{"compound": "orthorhombic CaInBr₃", "space_group": "Cmcm, No. 63", "method": "r2SCAN", "net magnetic moment μ [μB/atom]": 0.00}
{"compound": "LiInSi2Se6", "space_group": "I-42d", "method": "r²SCAN+rVV10", "net magnetic moment μ [μB/atom]": 0.00}
{"compound": "double perovskite Sr₂LuSbO₆", "space_group": "P2₁/c, No. 14", "method": "r2SCAN", "net magnetic moment μ [μB/atom]": 0.00}
{"compound": "Sr2Pb", "space_group": "Pnma", "method": "r2SCAN", "net magnetic moment μ [μB/atom]": 0.00}
{"compound": "tetragonal CsCrF₃", "space_group": "I4/mcm, No. 140", "method": "r2SCAN", "net magnetic moment μ [μB/atom]": 0.00}
{"compound": "cubic Ru₃Al", "space_group": "Fm-3m, No. 225", "system": "using the Cu₃Al cell parameters", "method": "r2SCAN", "net magnetic moment μ [μB/atom]": 0.36}
{"compound": "CaBe2N2", "space_group": "I4/mcm", "method": "r2SCAN", "net magnetic moment μ [μB/atom]": 0.00}
{"compound": "Hf6O9N2", "space_group": "Cm", "method": "PBE", "net magnetic moment μ [μB/atom]": 0.00}
{"compound": "Na4Ba2O", "space_group": "P-3m1", "method": "r²SCAN+rVV10", "net magnetic moment μ [μB/atom]": 0.00}
{"compound": "orthorhombic Re₃SnAs₆", "space_group": "Cmce, No. 64", "method": "r²SCANh", "net magnetic moment μ [μB/atom]": 0.00}
{"compound": "cubic Nb₆GaSn", "space_group": "Pm-3, No. 200", "method": "r2SCAN", "net magnetic moment μ [μB/atom]": 0.21}
{"compound": "hexagonal Li₅Ni₃N₃", "space_group": "P-62m, No. 189", "method": "PBE", "net magnetic moment μ [μB/atom]": 0.00}